We ran HSE06 + spin-orbit coupling on holes in AgBO2 in I-42d and found that its largest ratio of power factor to scattering time at 300 K is 23 ×10¹⁰ W/(m K² s), its largest ratio of power factor to scattering time at 600 K is 45 ×10¹⁰ W/(m K² s) and its largest ratio of power factor to scattering time at 900 K is 49 ×10¹⁰ W/(m K² s).